Calculated properties

HSE gives AgCuSnTe3 (P21/m) a computed band-gap energy of 0.00 eV. r²SCAN gives V<sub>12</sub>CrGa<sub>3</sub> (Pmmm) a volume dependence of the magnetic moment, ∂ln m/∂ln V of 4.17 and a bulk modulus −V(∂P/∂V) of 172 GPa.